formula, space group, method, result
Pb₂CuCdO₄, P4/mmm, r2SCAN, conventional cell volume (8 atoms) 131.6 Å³
K3Cd2OsO6, C2/m, r2SCAN, volume of the unit cell (Z = 2) 346.8 Å³; volume per atom 14.45 Å³
NaFe2Pd6, C2/m, r2SCAN, volume of the conventional unit cell 268.9 Å³; number of formula units Z 2; volume per atom 14.94 Å³
LiGa2PSe2, I-4m2, PET-OMAD-S (machine-learned potential), cell volume V (12 atoms) 262.5 Å³; volume per atom 21.88 Å³
Na2Te, I4/mmm, SCAN, volume of the unit cell (6 atoms) 192.5 Å³
Hf₄Ti₃IrSi₈, Pm, PBEsol, volume of the unit cell (16 atoms) 247.0 Å³
CdBeSeTe, P3m1, MACE-MPA-0+D3(BJ) (machine-learned potential), unit cell volume 99.43 Å³; number of formula units Z 1; volume per atom 24.86 Å³
CaCdO2, Pnma, SCAN+rVV10, unit cell volume (16 atoms) 217.9 Å³
MgV₂TcO₆, R3, r2SCAN, unit cell volume (hexagonal axes) 306.3 Å³; number of atoms in the cell 30
TaAlGe, Cmcm, rMS-RPBEl, cell volume V 194.3 Å³; number of atoms in the cell 12
Sc10CoNi, P-1, PBEsol, volume of the unit cell (12 atoms) 248.5 Å³; volume per atom 20.71 Å³
Cs₂CdZrO₄, I4̄, HSE06, cell volume 353.9 Å³; number of atoms in the cell 16